compound  space group  method  remark  result
Hf4AsGeN2  P-6m2, no. 187  MACE-MPA-0 (machine-learned potential)  -  unit-cell volume 122.7 Å³; number of formula units Z 1
intermetallic PdNi  Pm-3m, no. 221  DFT-LDA  doubtful  unit-cell volume (2 atoms) 24.36 Å³
B2 NiAl  Pm-3m  PET-OMATPES (a learned potential that was trained on r²SCAN), at its own relaxed structure and not DFT's  -  unit-cell volume (Z = 1) 23.40 Å³
magnesium cobalt silicide (MgCo6Si6)  P6/mmm, no. 191  r2SCAN meta-GGA  -  unit-cell volume (Z = 1) 151.1 Å³
magnesium iron aluminum oxide (Mg2FeAl3O8)  Imm2, no. 44  r²SCAN+U  -  unit-cell volume (28 atoms) 268.5 Å³
BaHf4(PO4)6  R-3, no. 148  r2SCAN meta-GGA  -  unit-cell volume (hexagonal axes, 105 atoms) 1547 Å³; volume per atom 14.73 Å³
KZnSn  P4/nmm  r2SCAN meta-GGA  -  unit-cell volume (Z = 2) 176.6 Å³
intermetallic AuPt  Pmmn, no. 59  vdW-DF3-opt1  -  unit-cell volume 64.89 Å³; number of formula units Z 2; volume per atom 16.22 Å³
vanadium nitride (V3N)  P6322, no. 182  MACE-MPA-0 (machine-learned potential)  -  unit-cell volume (8 atoms) 93.69 Å³
Sr2NiAl  R3m  r²SCAN+rVV10  -  unit-cell volume (hexagonal axes, 12 atoms) 385.3 Å³
ordered MgS0.25Te0.5Se0.25  Pm, no. 6  HSE06 hybrid DFT  -  unit-cell volume (8 atoms) 230.8 Å³
tantalum niobium vanadium nitride (Ta3NbVN5)  P3m1, no. 156  DFT (PBEsol)  -  unit-cell volume (Z = 1) 102.3 Å³